First-principles data

| Crystal | Symmetry | System | Functional | Remark | Surface formation energy [J m-2] | lab value |
|---|---|---|---|---|---|---|
| fcc Fe | Fm-3m | (211) surface | r2SCAN | perhaps lowered by a distortion | 2.26 | Fe (γ, Fm-3m): mean surface energy = 2.15 J/m² (high temperature, printed temperature unit doubtful) |
| Bi2Ca3Te6(0001) | R-3m, rhombohedral | Te-terminated, with Bi beneath | r²SCAN+rVV10 | - | 0.14 | - |
| Sn5MnSe6(131) | C2/m, monoclinic | Se-terminated, with MnSn5Se4 beneath | r²SCAN+rVV10 | - | 0.33 | - |
| BiK3S3(110) | P2_13, cubic | - | r2SCAN | - | 0.27 | - |
| beta-Lu2Si2O7(111) | - | - | r2SCAN | - | 1.39 | - |
| CdTe(010) | Pbca, orthorhombic | film 4.6 angstroms in thickness | r2SCAN | - | 0.17 | - |
| LiGdSi2N4 | I-4 | (100) surface | r2SCAN | - | 2.08 | - |
| PtBaGe(100) | P2_13, cubic | Pt-terminated, with Ba beneath | r2SCAN | - | 0.95 | - |
| LaBN2 | R-3c | (01-12) surface | r2SCAN | - | 1.22 | - |
| Al2BeTe4(110) | I-4, tetragonal | - | r2SCAN | may be polar | 0.51 | - |
| LaYAg2 | P4/mmm | (110) surface, 7.7 Å film | r2SCAN | - | 0.95 | - |
| FeAl3O6 | R3 | (01-15) surface | r²SCAN+U | - | 1.94 | - |
| Mg2WMoN4 | Pmmn | (101) surface | r2SCAN | - | 2.69 | - |
| MnRbO2(110) | P-1, triclinic | Rb-terminated, with Rb and Rb beneath | r²SCAN+U | - | 0.40 | - |
| CuNd2KS4(130) | Cmcm, orthorhombic | - | r2SCAN | - | 0.47 | - |
| Ag3Zn2F8 | C2/m | (010) surface, 9.6 Å film | WC | doubtful: it includes the strain energy of another functional's geometry | 0.39 | - |
| InAsTe3(12-2) | P2_1/c, monoclinic | - | r²SCAN+rVV10 | - | 0.25 | - |
| AuLiC2(11-20) | P-6m2, hexagonal | film 9.4 angstroms in thickness | HISS+SOC | doubtful: it includes the strain energy of another functional's geometry | 0.26 | - |
| GaCu2Ca2(013) | Immm, orthorhombic | - | r2SCAN | - | 0.90 | - |
| SnBaS3(112) | Pnma, orthorhombic | terminated by 2 S, with 2 S and Sn beneath | r²SCAN+rVV10 | - | 0.57 | - |
| Au2I3Cl | P-1 | (100) surface | r²SCAN+rVV10 | - | 0.17 | - |
| PtMg2O4(101) | Imma, orthorhombic | - | r²SCAN+rVV10 | - | 1.78 | - |
| Ba3Zr2TiO9 | P-3m1 | (10-12) surface, ending in half a plane of O over Ba3Zr2TiO3 | r2SCAN | - | 1.33 | - |
| SnZn2SiN4(210) | Pna2_1, orthorhombic | - | r²SCAN+rVV10 | - | 1.93 | - |
| BiAu3Sr2(111) | Fmmm, orthorhombic | - | r2SCAN | - | 0.48 | - |
| Ge2TcO6(010) | Pnnm, orthorhombic | - | r2SCAN | - | 1.14 | - |
| Re2WTi(211) | Fm-3m, cubic | - | PBEsol | - | 3.73 | - |
| Zr3Sc8Na3S16(10-14) | R3m, rhombohedral | - | r2SCAN | - | 0.56 | - |
| MoTiSi(10-10) | P-62m, hexagonal | film 5.9 angstroms in thickness | HSE06 | doubtful: it includes the strain energy of another functional's geometry | 2.62 | - |
| Ni4Nb5P4(301) | I4/m, tetragonal | non-spin-polarized | r2SCAN | - | 2.17 | - |
| BeZnGe2N4(211) | I-4, tetragonal | - | r2SCAN | may be polar | 2.36 | - |
| Nb3Sb(110) | Pm-3n, cubic | terminated by half a layer of Sb, with Nb beneath | r2SCAN | - | 2.08 | - |